PBEsol predicts that Ba₃CuGa₂ in C2/c has a cell volume V of 757.9 Å³ and a number of atoms in the cell of 24.